Calculated properties

Ge2SiSe6 (space group C2/c)
functional: r2SCAN+rVV10 and r2SCAN
position of the strongest infrared absorption band: 245 cm-1
band strength A of the most intense IR absorption: 436 km/mol
total infrared intensity: 2226 km/mol
highest polar LO phonon frequency: 481 cm-1

K$_2$SO$_4$ (sulfate of potash) (space group Pnma, #62)
functional: r²SCAN
position of the strongest infrared absorption band: 1102 cm-1
band strength A of the most intense IR absorption: 744 km/mol
total infrared intensity: 2855 km/mol
highest polar LO phonon frequency: 1189 cm-1

BaSn$_2$S$_5$ (space group Pccn, #56)
functional: r2SCAN+rVV10 and r2SCAN
position of the strongest infrared absorption band: 241 cm-1
band strength A of the most intense IR absorption: 423 km/mol
total infrared intensity: 2850 km/mol
highest polar LO phonon frequency: 358 cm-1

Cu$_2$WO$_4$ (space group P-1, #2)
functional: r²SCAN
position of the strongest infrared absorption band: 792 cm-1
band strength A of the most intense IR absorption: 410 km/mol
total infrared intensity: 4122 km/mol
highest polar LO phonon frequency: 933 cm-1

hydroxylborite (Mg$_3$(BO$_3$)(OH)$_3$)
functional: r²SCAN
position of the strongest infrared absorption band: 1217 cm-1
band strength A of the most intense IR absorption: 1998 km/mol
total infrared intensity: 7084 km/mol
highest polar LO phonon frequency: 3806 cm-1

MnSe$_2$O$_5$ (space group Pbcn, #60)
functional: r2SCAN+U and HSE06
position of the strongest infrared absorption band: 725 cm-1
band strength A of the most intense IR absorption: 932 km/mol
total infrared intensity: 4979 km/mol
highest polar LO phonon frequency: 898 cm-1

normal spinel magnesium thioindate
functional: r²SCAN
position of the strongest infrared absorption band: 210 cm-1
band strength A of the most intense IR absorption: 1782 km/mol
total infrared intensity: 3078 km/mol
highest polar LO phonon frequency: 376 cm-1